First-principles data

GeSe(100)/TeO2(110) interface, lattice match 2; r²SCAN+rVV10; separation work: 0.233 J/m²; shortest distance across the interface: 2.68 Å; dipole-induced potential shift at the interface: 0.0689 eV
tetragonal MoO2(101)/Ta2O5(100) interface; r²SCAN+rVV10 (remark: this method failed a lab check: work of separation); separation work: 2.77 J/m²
CaSe(100)/BaHfN2(001) interface; r²SCAN+rVV10; separation work: 0.982 J/m²; shortest distance across the interface: 2.85 Å; dipole-induced potential shift at the interface: 2.52 eV
IrO2(100)/SrTiO3(110) interface; r²SCAN+rVV10 (remark: this method failed a lab check: work of separation); separation work: 2.39 J/m²
NbSb2(20-1)/HfH2(101) interface; r²SCAN+rVV10; separation work: 1.63 J/m²; shortest distance across the interface: 2.54 Å; contact potential difference (CPD): 1.09 eV
Y2SiO5(10-1)/CdTe(100) interface; r²SCAN+rVV10; separation work: 0.64 J/m²; shortest distance across the interface: 2.30 Å; dipole-induced potential shift at the interface: -0.60 eV
ThOTe(001)/AgInO2(01-12) interface; r²SCAN+rVV10; separation work: 0.427 J/m²; shortest distance across the interface: 2.83 Å; dipole-induced potential shift at the interface: -0.126 eV
film of Pb(111) on VC(001); r²SCAN+rVV10; ideal work of separation (W_sep): 0.98 J/m²; W_adh (upper limit 2 × metal surface energy): 0.93 J/m²; equilibrium contact angle: 0 deg; interfacial separation: 2.65 Å
P63/mmc MgMoN2(10-12) on Fd-3m Ge(100); r²SCAN+rVV10; separation work: 1.40 J/m²; shortest distance across the interface: 1.84 Å; dipole-induced potential shift at the interface: 0.228 eV
Nb3Si2(110)/Sb2S3(100) interface; r²SCAN+rVV10 (remark: this method failed a lab check: work of separation); separation work: 2.49 J/m²
PdCu3(111)/Cr2O3(0001) interface; r²SCAN+rVV10 (remark: this method failed a lab check: work of separation); separation work: 1.40 J/m²
TiSi2(001) [Fddd]/HfS2(0001) interface; r²SCAN+rVV10 (remark: this method failed a lab check: work of separation); separation work: 0.79 J/m²
R-3m AgScO2(01-12) on P42/mnm SnO2(110); r²SCAN+rVV10; separation work: 1.82 J/m²; shortest distance across the interface: 2.06 Å; dipole-induced potential shift at the interface: -2.29 eV
ZrC(100)/LaP(100) interface; r²SCAN+rVV10 (remark: this method failed a lab check: work of separation); separation work: 0.97 J/m²
Al(100)/B(11-20) interface; r²SCAN+rVV10 (remark: this method failed a lab check: work of separation); separation work: 2.66 J/m²
Zn2SnO4(101) [spinel (111)]/V2O5(001) interface; r²SCAN+rVV10; separation work: 0.569 J/m²; shortest distance across the interface: 2.00 Å; dipole-induced potential shift at the interface: -2.15 eV
film of Sb(0001) on SrSnO3(001); r²SCAN+rVV10 (remark: this method failed a lab check: a work of adhesion's change between two substrates); ideal work of separation (W_sep): 0.56 J/m²; W_adh (upper limit 2 × metal surface energy): 0.56 J/m²
Pm-3m CoGa(110) on R-3c Al2O3(01-12), fit 2; r²SCAN+rVV10 (remark: this method failed a lab check: work of separation); separation work: 1.05 J/m²
MoO3(100)/SrHBr(001) interface; r²SCAN+rVV10; separation work: 0.114 J/m²; shortest distance across the interface: 2.85 Å; dipole-induced potential shift at the interface: 0.553 eV
Ge4As2Te7(0001)/CaMg2Sb2(0001) interface; r²SCAN+rVV10; separation work: 0.458 J/m²; shortest distance across the interface: 2.98 Å; dipole-induced potential shift at the interface: 0.119 eV
SrAg5(10-10)/MgCN2(11-20) interface; r²SCAN+rVV10 (remark: this method failed a lab check: work of separation); separation work: 0.71 J/m²
AlGaAs2(112) [zincblende (110)]/ErAuSn(110) interface; r²SCAN+rVV10; separation work: 1.46 J/m²; shortest distance across the interface: 2.58 Å; dipole-induced potential shift at the interface: 0.496 eV
P63/mmc Ti3Al(0001) on P-3m1 Ho2O2Se(0001), fit 2; r²SCAN+rVV10 (remark: this method failed a lab check: work of separation); separation work: 2.07 J/m²
Fm-3m TiN(100) on Pa-3 SrN2O6(100); r²SCAN+rVV10 (remark: this method failed a lab check: work of separation); separation work: 1.24 J/m²
monoclinic Al2O3(100)/tetragonal HfO2(001) interface; r²SCAN+rVV10; separation work: 0.473 J/m²; shortest distance across the interface: 1.95 Å; dipole-induced potential shift at the interface: 0.0691 eV
Ba2Nb5O9(001)/Cs2O(0001) interface; r²SCAN+rVV10 (remark: this method failed a lab check: work of separation); separation work: 0.452 J/m²
film of Ru(0001) on YF3(001); r²SCAN+rVV10 (remark: this method failed a lab check: a work of adhesion's change between two substrates); ideal work of separation (W_sep): 0.820 J/m²; W_adh (upper limit 2 × metal surface energy): 0.824 J/m²; equilibrium contact angle: 138 deg
Pmc21 AlInN2(110) [wurtzite (10-10)] on P-3m1 SrZn2As2(10-11); r²SCAN+rVV10; separation work: 1.37 J/m²; shortest distance across the interface: 1.95 Å; dipole-induced potential shift at the interface: 0.318 eV
WP2(010)/BiTaO4(110) interface; r²SCAN+rVV10 (remark: this method failed a lab check: work of separation); separation work: 1.25 J/m²
film of Cu(111) on Ti-terminated Ti2GaC(0001); r²SCAN+rVV10; ideal work of separation (W_sep): 4.21 J/m²; W_adh (upper limit 2 × metal surface energy): 3.71 J/m²; equilibrium contact angle: 0 deg; interfacial separation: 2.24 Å
Nb3Sn(111)/Ag3PS4(010) interface; r²SCAN+rVV10 (remark: this method failed a lab check: work of separation); separation work: 2.90 J/m²
film of Cr(110) on MoSi-terminated Mo3Si(001); r²SCAN+rVV10; ideal work of separation (W_sep): 4.45 J/m²; W_adh (upper limit 2 × metal surface energy): 4.45 J/m²; equilibrium contact angle: 65 deg; interfacial separation: 2.06 Å